DFT results

With LDA, we obtain for GaMn₃ (P6₃/mmc) a net moment per formula unit of 2.27 μB.

With r2SCAN+rVV10, we obtain for TaAgK₂S₄ (Fddd) a total magnetic moment of 0.00 μB/formula unit.

Calculations on GdPtAu (Pnma) with r2SCAN (remark: the magnetic order is undecided) yield a total magnetic moment per formula unit of 0.00 μB.

Calculations on Ga₅Ni₂Sc₅ (C2/m) with r2SCAN yield a total spin moment of 0.00 μB per formula unit.

Calculations on RuCoAl (Cmcm) with LDA (remark: another spin order may be lower) yield a net moment per formula unit of 1.67 μB.

With r2SCAN, we obtain for Ti5SiSb2 (I4/mcm) a net moment of 0.00 μB/formula unit.

With rev-vdW-DF2, we obtain for Mg₂CaSb₂ (P3̄m1) a net magnetic moment of 0.00 μB per formula unit.

With r2SCAN+U+rVV10, we obtain for O1-CoO2 (P-3m1) (remark: the magnetic order is undecided) a total magnetic moment of 0.00 μB per formula unit.

With r2SCAN+rVV10, we obtain for Bi₄Pb₇Se₁₃ (C2/m) a total magnetic moment per formula unit of 0.00 μB.

Calculations on Nb2AlC MAX phase (P63/mmc) with r2SCAN yield a magnetic moment of 0.00 μB/formula unit.

Calculations on MnScSi (P4/nmm) with r2SCAN yield a net moment of 0.00 μB/formula unit.

Calculations on NiRh₂TiB (P4/mmm) with r2SCAN+rVV10 (remark: another spin order may be lower) yield a net moment of 0.91 μB/formula unit.

With PBEsol, we obtain for Ga₈CoSm₂ (P4/mmm) (remark: 4f moments left out) a magnetic moment of 0.00 μB per formula unit.

Calculations on Ti₃La₂O₉ (C2/m) with r2SCANh yield a total magnetic moment of 0.00 μB per formula unit.

With r2SCAN+U, we obtain for Fe₃O₄F (P1̄) a net moment of 5.00 μB per formula unit.

With r2SCAN, we obtain for SnGeC (P3̄) a magnetic moment of 0.00 μB per formula unit.

With r2SCAN+rVV10, we obtain for Ge4Se3S (P-1) a total spin moment per formula unit of 0.00 μB.

Calculations on Pu₃CaRb₂O₁₂ (P1̄) with r2SCAN+U yield a magnetic moment per formula unit of 2.00 μB.

Calculations on In₃Ni₅ (Cmmm) with r2SCAN yield a net magnetic moment of 0.23 μB/formula unit.

Calculations on Pt₃Co (C2/m) with PBEsol yield a total magnetic moment of 2.79 μB per formula unit.

Calculations on GaAsS₃ (Cmc2₁) with HSE06+D3 yield a total spin moment per formula unit of 0.00 μB.

Calculations on OsNiS₄ (P2₁/c) with r2SCAN yield a net magnetic moment per formula unit of 0.00 μB.

With rev-vdW-DF2, we obtain for V₃WS₂Se₆ (P3m1) (remark: another spin order may be lower) a magnetic moment of 2.38 μB per formula unit.

With r2SCAN, we obtain for NiCoGe (P3m1) (remark: another spin order may be lower) a magnetic moment of 1.03 μB per formula unit.

Calculations on L12 Pt₃Cr with rMGGAC yield a net moment per formula unit of 3.19 μB.

With r2SCANh, we obtain for olivine Mg₂SiO₄ a magnetic moment of 0.00 μB per formula unit.

With HSE06+D3, we obtain for BIBO (BiB₃O₆) a net moment of 0.00 μB/formula unit.

With vdW-DF-cx, we obtain for PtRuCa₂O₆ (C2/m) (remark: other calculations of this phase find no net moment) a total spin moment per formula unit of 1.40 μB.

Calculations on Mo₂NbVO₁₀ (P4mm) with optB88-vdW yield a total spin moment per formula unit of 0.16 μB.

Calculations on AlB₄O₈H (Pmmn) with r2SCAN yield a magnetic moment per formula unit of 0.00 μB.

With r2SCAN, we obtain for Ir₉Ni₆Nb₃Hf₂ (R3̄m) a net magnetic moment of 0.00 μB per formula unit.

Calculations on Mn₄NiO₅ (I4/m) with r2SCAN+U yield a magnetic moment of 0.00 μB per formula unit.